A fluorine dopant on an oxygen site complexed with interstitial oxygen in orthorhombic HfO2 (hafnium oxide) (space group Pca21) was studied in HSE (remark: F_O–O_i(-1) has rearranged away from the named sites), where its pairing energy (isolated defects minus complex) for E_F at midgap equals 1.08 eV.